r2SCAN's bands with HSE06's correction to the gap (without spin-orbit coupling) gives LiZrIrSn (F4̄3m) (temperature: 300, doping: 20) a computed Eg of the input bands (negative values indicate overlap) of 2.18 eV.